compound	symmetry	system	experiment	method	remark	result
In₂Ti₂N	#166	-	-	rev-vdW-DF2	-	near-Fermi-level density of states (DOS, window half-width ≈ 0.2 eV) 0.542 states/eV per atom
Ge₇Si₂₅	#1	(02-3) face, Ge₅Si₁₁-terminated, with Ge₂Si₁₄ beneath, from the bulk band edges	-	r2SCAN meta-GGA	-	surface ionization potential (IP) 5.0 eV
CuKRb₄Sb₂	#166	-	-	r2SCAN+rVV10	-	number of electrons in occupied 4p states per Rb atom 6.0; band center ε_4p − E_VBM of occupied Rb states -12.22 eV; number of electrons in occupied 3p states per K atom 6.0; band center ε_3p − E_VBM of occupied K states -15.83 eV; number of electrons in occupied 3d states per Cu atom 9.8; band center ε_3d − E_VBM of occupied Cu states -1.90 eV
Sc3Ag3VS8	R-3m	-	-	r2SCAN meta-GGA	-	heat of formation -1.3 eV/atom
PdLi₂O₂	#71	at 300 K	-	r2SCAN meta-GGA	-	lattice thermal conductivity along the a axis 37 W m-1 K-1; lattice thermal conductivity along the b axis 13 W m-1 K-1; κ_ph ∥ c 17 W m-1 K-1
CuMnZr₃As₄	#186	-	-	r2SCAN meta-GGA	-	volume per atom 19 A^3/atom
BiHgSrNa	#216	-	-	vdW-DF2	-	volume per atom 34 A^3/atom
NiPSe₄	#12	-	-	r2SCAN+rVV10	-	number of electrons in occupied 3d states per Ni atom 8.6; normalized first moment of the occupied Ni 3d projected density of states about E_F -2.98 eV; number of electrons in occupied 3p states per P atom 3.0; number of electrons in occupied 4p states per Se atom 4.3; normalized first moment of the occupied Se 4p projected density of states about E_F -3.57 eV
MoLuO₄	#13	no spin	-	r2SCAN meta-GGA	-	volume per atom 12 A^3/atom
In₉Co₂Sr	#191	-	-	r2SCAN meta-GGA	metallic, and in good metals electrons carry most of the heat	B/G 1.94; longitudinal sound velocity v_L 3.82 km/s; transverse wave speed c_T 2.11 km/s; average speed of sound 2.35 km/s; Debye temperature θ_D 246 K; κ_L,min 0.55 W m-1 K-1
Bi₂Ca₂Sr₂S	#139	-4.5% uniaxial strain along [001], other dimensions held	-	DFT (PBEsol)	-	min. optical phonon freq. at Γ (imag. as negative) 39.92 1/cm
ordered LiNiGa₀.₅Al₀.₅O₃	#5	-	-	r2SCAN+U	-	heat of formation -2.2 eV/atom
Ir₃Li	#44	-	-	r2SCAN meta-GGA	-	compression modulus 267 GPa
pyrochlore Re₂Cd₂O₇	-	-	band gap = 0 eV (pyrochlore, a metal, no gap)	r2SCAN+rVV10, corrected for spin-orbit coupling	-	computed band gap 0.0 eV
AlCdAgTe₃	#8	-	-	r2SCAN and r2SCAN+rVV10	-	refractive index n_b (E ∥ b) 2.757; refractive index with the optical electric field at polar angle 65° from the z-axis and azimuthal angle 0° from the x-axis 2.775; refractive index n_c (E ∥ c) 2.794
ordered Ba₀.₇₅Ca₀.₂₅ZnSn	#12	-	-	r2SCAN meta-GGA	doubtful: it includes the strain energy of another functional's geometry	heat of formation -0.6 eV/atom
BaGaBO₃F₂	#176	Si_B defect	-	DD-RSH-CAM	-	E(-1/+1) - E_VBM 7.85 eV; E_CBM - E(-1/+1) 1.84 eV
cubic SrCl₂	-	-	-	r2SCAN+rVV10	without LO-TO splitting	highest optical phonon frequency at Γ 189 1/cm
Mo₄HfSc	#216	at 2.5 GPa	-	TM	-	near-Fermi-level density of states (DOS, window half-width ≈ 0.2 eV) 0.735 states/eV per atom
GaPt₂V	#225	-	-	DFT (PBEsol)	-	heat of formation -0.4 eV/atom
AgMnF5	C2/c	-	-	r2SCAN+U	-	magnetic moment on the silver atom -0.30 μB; magnetic moment on the manganese atom 2.92 μB
GaLi₃As₂	#72	-	-	r2SCAN shifted to the HSE06 gap	-	long-wavelength refractive index 3.04; ε_∞ 9.26; optical constant n at 589 nm 3.67; optical birefringence (λ → ∞) 0.359; birefringence at a wavelength of 589 nm 0.720; photon energy at which the direct absorption coefficient reaches 1 μm⁻¹ 1.99 eV
Sn₂Sc₅Si₂	#64	-	-	r2SCAN meta-GGA	-	shear modulus 40.6 GPa; E 104 GPa; ν 0.28; theoretical density 4.46 g/cm³; bulk modulus under hydrostatic loading 78.7 GPa; universal anisotropy index A^U 0.54
amorphous 57.1PbO-24.2Bi₂O₃-18.6WO₃ (mol%)	-	-	-	r2SCAN+rVV10	a learned potential made the glass	mass per unit volume 8.24 g/cm³